Simulation summary

[r2SCAN meta-GGA] La2Cu2Si in C2/m: convex hull distance ΔE_hull = 60 meV/atom, cohesive energy per atom = 4.48 eV atom⁻¹, electronic density of states at the Fermi level N(EF) = 0.70 per eV per atom, Sommerfeld constant without mass enhancement = 8.30 mJ/(mol K²), D_calc = 6.21 g/cm³
[r2SCAN meta-GGA] tantalum digermanide (TaGe2) in P4/nmm: convex hull distance ΔE_hull = 91 meV/atom, cohesive energy per atom = 5.37 eV atom⁻¹, electronic density of states at the Fermi level N(EF) = 0.34 per eV per atom, Sommerfeld constant without mass enhancement = 2.37 mJ/(mol K²), D_calc = 10.69 g/cm³, DFT+SOC formation energy = -0.131 eV atom⁻¹; vs experimental value: TaGe2 (CrSi2 type, P6222): density = 11.28 g/cm³ (pycnometric)
[r2SCAN meta-GGA] NbFe2Pd9 in P4/mmm: convex hull distance ΔE_hull = 0.0 meV/atom, cohesive energy per atom = 4.65 eV atom⁻¹, electronic density of states at the Fermi level N(EF) = 0.28 per eV per atom, Sommerfeld constant without mass enhancement = 7.8 mJ/(mol K²), D_calc = 10.93 g/cm³
[r2SCAN meta-GGA] MgZr3C in Cmcm: convex hull distance ΔE_hull = 62 meV/atom, cohesive energy per atom = 5.67 eV atom⁻¹, electronic density of states at the Fermi level N(EF) = 0.74 per eV per atom, Sommerfeld constant without mass enhancement = 8.80 mJ/(mol K²), D_calc = 5.30 g/cm³
[r2SCAN meta-GGA] Nd2Ni2Al in Immm: convex hull distance ΔE_hull = 3 meV/atom, electronic density of states at the Fermi level N(EF) = 0.68 per eV per atom, Sommerfeld constant without mass enhancement = 8.05 mJ/(mol K²), D_calc = 7.18 g/cm³
[r2SCAN meta-GGA] BaCoGa2 in Cmcm: convex hull distance ΔE_hull = 159 meV/atom, cohesive energy per atom = 3.38 eV atom⁻¹, electronic density of states at the Fermi level N(EF) = 0.45 per eV per atom, Sommerfeld constant without mass enhancement = 4.28 mJ/(mol K²), D_calc = 6.14 g/cm³
[r2SCAN meta-GGA] SrRuAl4 in Pmma: convex hull distance ΔE_hull = 86 meV/atom, cohesive energy per atom = 4.19 eV atom⁻¹, electronic density of states at the Fermi level N(EF) = 0.47 per eV per atom, Sommerfeld constant without mass enhancement = 6.60 mJ/(mol K²), D_calc = 4.08 g/cm³
[r2SCAN meta-GGA] TiTa5Nb4 in P4/mmm: convex hull distance ΔE_hull = 30 meV/atom, cohesive energy per atom = 7.00 eV atom⁻¹, electronic density of states at the Fermi level N(EF) = 1.27 per eV per atom, Sommerfeld constant without mass enhancement = 29.8 mJ/(mol K²), D_calc = 12.23 g/cm³, DFT+SOC formation energy = 0.019 eV atom⁻¹